DFT-r2SCAN gives HfGe2N4 [P-3m1] a unit cell volume (7 atoms) of 84.91 Å³.
DFT-r2SCAN predicts that NdInO3 perovskite has a unit cell volume of 273.6 Å³ and a number of atoms in the cell of 20.
DFT-r2SCAN gives Ti3AgN (titanium silver nitride) [Cmcm, No. 63] a volume of the conventional unit cell (20 atoms) of 284.6 Å³.
DFT-r2SCAN gives CeScSb (cerium scandium antimonide) [I4/mmm, No. 139] a unit cell volume of 339.5 Å³, a number of formula units Z of 4 and a volume per atom of 28.29 Å³.
DFT-PBE predicts that IrCoGeSi [P2_1, No. 4] has a conventional cell volume (Z = 2) of 106.3 Å³.
DFT-PBE predicts that ordered CdSe0.5Te0.5 [P3m1, No. 156] has a unit cell volume of 132.0 Å³, a number of atoms in the cell of 4 and a volume per atom of 32.99 Å³.
r2SCAN+rVV10 predicts that KHf3Sb2 [P4/mmm] has a conventional cell volume of 155.1 Å³ and a number of atoms in the cell of 6.
r2SCANh gives lead hexaferrite (PbFe12O19) a volume of the conventional unit cell of 685.4 Å³ and a number of formula units Z of 2.